rVV10 run on ordered GeS1.5Te0.5 in P3m1 finished: minimum optical phonon frequency ω_min at the Γ point (imaginary modes negative) = 20.69 1/cm
r2SCAN+rVV10 run on Ba3SeS2 in P-3m1, at 600 K finished: intragrain lattice thermal conductivity along a for a grain size of 100 nm = 1.8 W m⁻¹ K⁻¹, intragranular κ_lat along the b axis (grain size 100 nm) = 1.8 W m⁻¹ K⁻¹, c-axis κph within one 100 nm crystallite = 1.7 W m⁻¹ K⁻¹
r²SCAN run on BaN2 in I4/mmm finished: interband threshold energy Eib = 0.68 eV, negative of the ratio of the real to the imaginary part of the permittivity at 633 nm = 0.82, solar absorptivity of the opaque material = 51 %, light transmittance τv of a 10 nm layer = 63 %, bandwidth of hyperbolic dispersion = 0.29 eV, mean imaginary part of the interband dielectric function from 800 to 2500 nm = 15
r2SCAN+SOC run on BaSi(BO3)2 in R-3 finished: r2SCAN band gap with spin-orbit coupling = 5.50 eV
r2SCAN+rVV10 run on LaY4Se6 in Cmcm finished: ρλ product along the least favorable axis = 134 ×10⁻¹⁶ Ω m²
r²SCAN run on Sr3Ga4O9 in P-1, at 300 K finished: phonon thermal conductivity = 2.2 W m⁻¹ K⁻¹, lattice contribution to thermal conductivity in the isotopically pure limit = 2.2 W m⁻¹ K⁻¹, κ_lat (grain size 100 nm) = 1.7 W m⁻¹ K⁻¹, thermal diffusivity due to phonons = 1.0 mm²/s, volumetric heat capacity at constant volume = 2.15 MJ/(m³ K), heat-capacity-weighted anharmonic linewidth (% of frequency) = 2.7
r2SCAN+rVV10 with HSE06 band edges run on La2GeI2 in R-3m, vanadium dopant on a La site, in the growth that favours it most (remark: further charges may be stable) finished: formation energy at the VBM for charge state +2 = 1.80 eV, formation energy at the VBM for charge state +1 = 2.00 eV, formation energy at the VBM for charge state 0 = 2.35 eV, formation energy at the VBM for charge state -1 = 2.80 eV
r2SCAN+SOC run on Ca2Pd2Ge in Fdd2, holes (remark: The undoped crystal's own electrons and holes change the coefficient by 10 μV/K or more up to 10²⁰ per cm³ at 300 K, up to 10²¹ at 600 K and up to 10²¹ at 900 K, and the second set's often at heavier doping and lower temperature too. Those values, of which some even have their sign reversed, hang on the overlap, and on giving electrons and holes the same relaxation time. HSE06 gives these bands no gap) finished: S (600 K, doping 1e+18 cm⁻³) = -9 μV K⁻¹, S (600 K, doping 1e+19 cm⁻³) = -9 μV K⁻¹, S (600 K, doping 1e+20 cm⁻³) = -5 μV K⁻¹, S (600 K, doping 1e+21 cm⁻³) = 31 μV K⁻¹